Computed values

orthorhombic Ni₂W in No. 71 was studied in DFT-LDA, where its net moment equals 0.00 μB per atom.